Computed values

[PET-OMATPES (a learned potential that was trained on r2SCAN), at its own relaxed structure and not DFT's] Hf₃Si₂ in P4/mbm, No. 127: unit cell volume = 178.6 Å³, number of formula units Z = 2